First-principles data

formula; space group; case; functional; remark; result
Al₇PAs₄Sb₂; R3m; -; r2SCAN+D3(BJ)-ATM; -; hole effective mass m_h* harmonically averaged over directions 0.312 m0
In₄Ga₃P₂As₅; R3m; -; PET-OMAD-S (machine-learned potential); -; B_0 59 GPa
CaPd3Au2; P6/mmm; -; r²SCAN; -; "absorption cross section per unit volume of a small sphere in water from 400 to 700 nm 19 μm²/μm³; absorption cross section per unit volume of a small sphere in water from 700 to 1350 nm 4.7 μm²/μm³"
SrV₃O₈; C2/m; -; r2SCAN+U; -; "E above hull 10 meV per atom; ρ 3.62 g/cm3"
Sc₄C₂BiS; P-6m2; -; r²SCAN; -; "plasma frequency 3.39 eV; Fermi-surface rms average of v_F 5.97 ×10⁵ m/s; λ × ρ_0 33.2 ×10⁻¹⁶ Ω m²; lowest plasma frequency ω_p 0.92 eV; ħω_p (max) 4.10 eV; ρλ product along the best axis 23.9 ×10⁻¹⁶ Ω m²"
amorphous Hf55Lu45 oxynitride with 50% N; -; -; r2SCAN+rVV10; a learned potential made the glass; "mass density 9.810 g/cm3; tensile modulus 141 GPa; average cation coordination number 5.62; average bond distance 2.196 Å; per-atom formation energy -2.70 eV atom⁻¹"
MgAg2SiSe4; I-42m; B substituting for Si, 1 in 4; HSE; -; "calculated widest band gap in the vicinity of the Fermi level 1.619 eV; calculated highest occupied to lowest unoccupied eigenvalue gap 0.000 eV"
AcAlOsO₆; P312; -; r2SCAN shifted to the HSE06 gap; -; "calculated onset–gap separation (E_onset − E_gap) 0.01 eV; photon energy at which the direct absorption coefficient reaches 10 μm⁻¹ 1.67 eV; absorption coefficient at 589 nm from direct transitions 2.8 per μm; theoretical maximum power conversion efficiency of a 0.5 μm thick solar cell from direct absorption 30.3 %"